First-principles data

trigonal ordered Na<sub>1.5</sub>Li<sub>1.5</sub>As (space group P3m1) was studied in GGA-PBE, where its unit cell volume equals 168.8 Å³ and its number of atoms in the cell equals 8.
Within BEEF-vdW, Na2MgCl4 (space group Cmmm) is found to have a volume of the conventional unit cell (14 atoms) of 346.3 Å³.
Within DFT-LDA, orthorhombic Mo<sub>3</sub>Fe<sub>9</sub>Ga<sub>4</sub>Al<sub>2</sub> (space group Pmmn) is found to have a cell volume (Z = 2) of 414.7 Å³.
monoclinic ordered Ni<sub>2</sub>Ge<sub>0.25</sub>Si<sub>0.75</sub> (space group Pm) was studied in DFT-LDA, where its unit cell volume equals 126.3 Å³, its number of atoms in the cell equals 12 and its volume per atom equals 10.52 Å³.
Within r²SCAN, tetragonal La<sub>2</sub>InAl<sub>2</sub> (space group P4/mbm) is found to have a unit cell volume of 273.2 Å³ and a number of atoms in the cell of 10.
Within PET-OMAD-S (machine-learned potential), cubic NaSrP (space group F-43m) is found to have a cell volume of 341.3 Å³, a number of formula units Z of 4 and a volume per atom of 28.44 Å³.
Within HISS, monoclinic InAl<sub>3</sub>N<sub>3</sub>Sb (space group Cm) is found to have a conventional cell volume (Z = 2) of 256.9 Å³.
tetragonal MnRh<sub>5</sub>Co<sub>2</sub> (space group I4/mmm) was studied in MACE-MPA-0 (machine-learned potential), where its unit cell volume equals 215.3 Å³, its number of formula units Z equals 2 and its volume per atom equals 13.46 Å³.
triclinic ZrS<sub>2</sub>Br<sub>2</sub> (space group P-1) was studied in HSE06+D3, where its conventional cell volume (10 atoms) equals 249.8 Å³.
Within SevenNet-l3i5 (machine-learned potential), t-hafnium(IV) oxide is found to have a unit cell volume (6 atoms) of 67.51 Å³.
Within rVV10, rhombohedral calcium diiodide (space group R-3m) is found to have a conventional cell volume (hexagonal axes, Z = 3) of 362.5 Å³ and a volume per atom of 40.28 Å³.
2H-molybdenum(IV) telluride (space group P6<sub>3</sub>/mmc) was studied in rev-vdW-DF2, where its volume of the conventional unit cell equals 152.2 Å³ and its number of atoms in the cell equals 6.
Ga8Sn3Te17 (space group P4) was studied in r2SCAN+rVV10, where its volume of the conventional unit cell (Z = 1) equals 882.3 Å³.
Within optB88-vdW, tetragonal VRe<sub>2</sub> (space group I4/mmm) is found to have a unit cell volume (6 atoms) of 86.18 Å³ and a volume per atom of 14.36 Å³.
orthorhombic RbNpNbO<sub>6</sub> (space group Imma) was studied in r²SCAN, where its cell volume V equals 614.2 Å³ and its number of formula units Z equals 4.
Within r²SCAN, cubic CoNi<sub>6</sub>Al (space group Fm-3m) is found to have a unit-cell volume of 345.9 Å³, a number of atoms in the cell of 32 and a volume per atom of 10.81 Å³.
Within r2SCAN+U, columbite-type nickel(II) metavanadate (space group Pbcn) is found to have a conventional cell volume (Z = 4) of 354.2 Å³.
tetragonal Pb<sub>4</sub>CdTe<sub>5</sub> (space group I4/m) was studied in BLYP, where its unit cell volume (Z = 2) equals 740.2 Å³.
Within r²SCAN, FeGa (space group Pmna) is found to have a unit cell volume of 103.8 Å³ and a number of formula units Z of 4.
Within SevenNet-l3i5 (machine-learned potential), InAlCTe (space group R3m) is found to have a unit-cell volume (hexagonal axes) of 240.3 Å³ and a number of formula units Z of 3.
1T-TiTe2 (space group P-3m1) was studied in optB88-vdW, where its volume of the conventional unit cell equals 85.21 Å³ and its number of formula units Z equals 1.
Cu2InSb2 (space group P-3m1) was studied in r²SCAN, where its unit cell volume (Z = 1) equals 110.8 Å³ and its volume per atom equals 22.17 Å³.
Within GGA-PBEsol, hexagonal Ta<sub>3</sub>In<sub>3</sub>Al<sub>2</sub> (space group P-62m) is found to have a volume of the conventional unit cell (Z = 1) of 147.2 Å³ and a volume per atom of 18.40 Å³.
LiThNS (space group R-3m) was studied in GGA-PBEsol, where its unit cell volume (hexagonal axes) equals 417.2 Å³ and its number of atoms in the cell equals 24.